Computed values

Crystal & Space group & Theory & Energy of formation [eV/atom] \\
\hline
TaTiW$_{2}$ & No. 123 & vdW-DF-cx & -0.03 \\